rubidium bromide (RbBr) (space group Pm3̄m) was studied in DFT (r2SCAN), where its unit cell volume equals 70.36 Å³, its number of atoms in the cell equals 2 and its volume per atom equals 35.18 Å³.
Within rVV10, ZrMoS₄ (zirconium molybdenum sulfide) (space group P2/m) is found to have a unit cell volume of 122.4 Å³, a number of atoms in the cell of 6 and a volume per atom of 20.40 Å³.
Within DFT (LDA), Zr5Hg (space group P4/mmm) is found to have a unit cell volume (Z = 1) of 127.2 Å³.
intermetallic TaRe₂ (space group I4/mmm) was studied in PET-MAD-S 1.6 (machine-learned potential), where its unit cell volume equals 94.44 Å³ and its number of atoms in the cell equals 6.